{"compound": "Na2BaCuV2O8", "space_group": "C2/c", "system": "at 300 K", "method": "DFT-r2SCAN", "lattice thermal conductivity along the a axis [W/(m K)]": 2.0, "lattice thermal conductivity along the b axis [W/(m K)]": 1.5, "lattice thermal conductivity along [001] [W/(m K)]": 1.9}
{"compound": "Ga4SbAs3", "space_group": "P-43m", "system": "600 K", "method": "r2SCAN+rVV10", "phononic part of the thermal conductivity [W/(m K)]": 13, "isotope-pure lattice thermal conductivity (LTC) [W/(m K)]": 13, "lattice thermal conductivity κL for 100 nm grains [W/(m K)]": 6.5, "phonon thermal diffusivity [mm²/s]": 7.5, "CV/V [MJ/(m³ K)]": 1.70, "heat-capacity-weighted relative anharmonic linewidth (% of phonon frequency)": 1.4}
{"compound": "Mg2ZnO3", "space_group": "Cmc21", "system": "300 K", "method": "DFT-r2SCAN", "phononic part of the thermal conductivity [W/(m K)]": 30, "isotope-pure lattice thermal conductivity (LTC) [W/(m K)]": 31, "lattice thermal conductivity κL for 100 nm grains [W/(m K)]": 15, "phonon thermal diffusivity [mm²/s]": 11, "CV/V [MJ/(m³ K)]": 2.63, "heat-capacity-weighted relative anharmonic linewidth (% of phonon frequency)": 0.69}
{"compound": "Y3MgAlS7", "space_group": "P63", "system": "300 K", "method": "DFT-r2SCAN", "lattice thermal conductivity along the a axis [W/(m K)]": 1.6, "lattice thermal conductivity along the b axis [W/(m K)]": 1.6, "lattice thermal conductivity along [001] [W/(m K)]": 2.7}